According to r2SCAN meta-GGA, TiNi2P2 in P-3m1 has a resistivity times mean free path along worst axis of 14.1 ×10⁻¹⁶ Ω m².

At the r2SCAN meta-GGA level, Hf3TaV8 in P3m1 shows a resistivity times mean free path along worst axis of 30.2 ×10⁻¹⁶ Ω m² and a spin polarisation of current of 33 %.

According to r2SCAN meta-GGA, V2Rh5Ir in Amm2 has a resistivity times mean free path along worst axis of 10.9 ×10⁻¹⁶ Ω m².

According to r2SCAN meta-GGA, Zr2TiNi2 in P4/mbm has a resistivity times mean free path along worst axis of 31.1 ×10⁻¹⁶ Ω m².